derived from a calculation of effective masses (r2SCAN on HSE06+D3's structure, without spin-orbit coupling) run on cadmium indium selenide (space group R3̄m, rhombohedral) finished: r2SCAN mean in-plane electron effective mass me* = 0.11 m_e